1. Al4BAs3Bi2 (R3m): PET-OMat-S (machine-learned potential) enthalpy of formation 0.09 eV per atom
2. Y6C2Bi3 (I4/mmm): r2SCAN+rVV10 C11 126 GPa, C12 52.6 GPa, C13 34.6 GPa, C33 118 GPa, C44 28.8 GPa, C66 58.2 GPa
3. rock-salt YN: DFT-r2SCAN net spin moment 0.00 μ_B/atom
4. MoZnBa2O6 (Fm-3m), potassium-on-barium substitution (K_Ba), in the growth that favours it most: r2SCAN with HSE06 band edges formation energy (EF = Eg/2) 0.93 eV